Hf2SbTe2 in P2_1/m, monoclinic | r²SCAN+rVV10 | unit cell volume: 279.3 Å³ | number of formula units Z: 2 | volume per atom: 27.93 Å³
TiCuZnGa in Pmmm, orthorhombic | MS-B86bl | unit cell volume: 57.20 Å³ | number of atoms in the cell: 4
TlAsO4 in I-4, tetragonal | DFT-PBEsol | unit cell volume (12 atoms): 215.6 Å³
YAlGe in Cmcm, orthorhombic | DFT-r2SCAN | unit cell volume: 243.2 Å³ | number of formula units Z: 4
Nb5W3C8 in I4/mmm, tetragonal | RPBE | unit cell volume (Z = 2): 357.5 Å³ | volume per atom: 11.17 Å³
K2AgF4 in P2_1/c, monoclinic | DFT-r2SCAN | unit cell volume (Z = 2): 242.1 Å³
B1 ZrN | DFT-PBE | unit cell volume: 97.06 Å³ | number of formula units Z: 4
Lu2Hf3 in P2/m | DFT-r2SCAN | unit cell volume: 991.2 Å³ | number of atoms in the cell: 40 | volume per atom: 24.78 Å³
HfRh2Cu in P4/mmm, tetragonal | vdW-DF3-opt1 | unit cell volume: 57.63 Å³ | number of formula units Z: 1
PbSrZr2O6 in P4/mmm, tetragonal | DFT-r2SCAN | unit cell volume: 143.3 Å³ | number of formula units Z: 1
Pd2AgSn in P4/mmm, tetragonal | DFT-PBEsol | unit cell volume: 66.14 Å³ | number of atoms in the cell: 4
CuO2 in Fd-3m | DFT-PBE | unit cell volume: 570.3 Å³ | number of formula units Z: 16